Simulation summary

La2TeO6 (P21) was studied in r2SCAN, where its total magnetic moment per formula unit equals 0.00 μB. Al8As7N (F-43m) was studied in r²SCAN+rVV10, where its total magnetic moment equals 0.00 μB/formula unit. Within r²SCAN+U, AcFeO$_3$ (Pm-3m, #221) is found to have a magnetic moment of 0.00 μB/formula unit. Within r2SCAN, La$_2$NiO$_4$ (P4$_2$/ncm, #138) is found to have a net moment of 0.00 μB/formula unit. Within WC, MnBi (P63/mmc) is found to have a net moment of 3.38 μB/formula unit. Y$_2$Ir$_5$B$_4$ (Fmmm, #69) was studied in r2SCAN, where its total magnetic moment per formula unit equals 0.00 μB. Mg$_3$Al$_2$Sb$_2$ (R-3m, #166) was studied in r²SCAN+rVV10, where its total spin moment equals 0.00 μB/formula unit. Ra$_2$LuNbO$_6$ (Fm-3m, #225) was studied in PBE0, where its net moment per formula unit equals 0.00 μB. Within r²SCAN+U+rVV10, Rb$_3$HgMn$_2$Br$_9$ (P-3m1, #164) is found to have a net moment of 0.00 μB/formula unit. Within r2SCAN, NaCl-type dysprosium monosulfide (remark: 4f moments left out) is found to have a total spin moment of 0.00 μB per formula unit. Within r2SCAN, Ta6Sn2B (P-62m) is found to have a magnetic moment per formula unit of 0.00 μB. Ge11RuSi12O48 (C2) was studied in r2SCAN, where its net magnetic moment equals 0.00 μB per formula unit.